Simulation summary

When Y3CuSiSe7 (P63) is calculated with DFT (r2SCAN), the m_e* is 0.79 m0. When Tl3VS4 (I-43m) is calculated with revPBE, the theoretical E_g (direct) is 2.00 eV. Measurements on it find an optical gap of 1.8 eV (optical transmittance edge). We ran DFT (r2SCAN) on ScGaGe (Cmmm) and found that its average QTAIM charge of Sc is 1.44 e, its average QTAIM charge of Ga is -0.42 e and its average QTAIM charge of Ge is -1.02 e. When MgTcC2 (P63/mmc) is calculated with DFT (r2SCAN), the net magnetization is 0.00 Bohr magnetons per atom. When LaIn2Ge2 (P-3m1) is calculated with DFT (r2SCAN), the interband imaginary permittivity ε″ at 0.5 eV is 27, the interband imaginary permittivity ε″ at 0.75 eV is 24, the interband imaginary permittivity ε″ at 1 eV is 26, the interband imaginary permittivity ε″ at 1.25 eV is 31, the interband imaginary permittivity ε″ at 1.5 eV is 27 and the interband imaginary permittivity ε″ at 2 eV is 21. When Sc2CrFe5B2 (P4212) is calculated with DFT (r2SCAN), the PDOS(E_F) of scandium 3d orbitals per eV per atom of Sc is 0.26, the PDOS(E_F) of chromium 3d orbitals per eV per atom of Cr is 0.49, the PDOS(E_F) of iron 3d orbitals per eV per atom of Fe is 0.44 and the PDOS(E_F) of boron 2p orbitals per eV per atom of B is 0.14. We ran r2SCAN+rVV10 on La2PtS (R-3m) and found that its PDOS(E_F) of lanthanum 5d orbitals per eV per atom of La is 0.77, its PDOS(E_F) of lanthanum 4f orbitals per eV per atom of La is 0.079, its PDOS(E_F) of platinum 5d orbitals per eV per atom of Pt is 0.070 and its PDOS(E_F) of sulfur 3p orbitals per eV per atom of S is 0.059. When the (10-2) surface plane of RhTe3 (P21/c) is calculated with r2SCAN+rVV10, the surface ionization potential (IP) is 4.90 eV. We ran DFT (r2SCAN) on Nd4Cu5O11 (C2/m) and found that its heat of formation is -2.17 eV per atom. When Ni5SbP (P4/mmm) is calculated with DFT (r2SCAN), the nearest-neighbour Ni–P distance is 2.24 Å and the nearest-neighbour Ni–Sb distance is 2.60 Å. When C substituting for N in Nb8N (P42/mnm) (1 in 4) is calculated with DFT (r2SCAN), the a-axis lattice constant is 9.614 Å, the c-axis lattice parameter is 3.265 Å, the average distance from the impurity site to the 6 nearest atoms is 2.191 Å and the per-atom volume change ΔV/V_0 is 0.290 %. We ran DFT (r2SCAN) on CaFe4Ge6 (I-42m) and found that its zz component of the Ca electric-field-gradient tensor in its principal axis system is 3.06 ×10²¹ V/m², its electric field gradient asymmetry η at the calcium nucleus is 0.23, its Ca quadrupolar coupling magnitude is 3.02 MHz, its highest-frequency Ca NQR line is 0.644 MHz, its zz component of the Fe electric-field-gradient tensor in its principal axis system is -3.54 ×10²¹ V/m² and its electric field gradient asymmetry η at the iron nucleus is 0.71.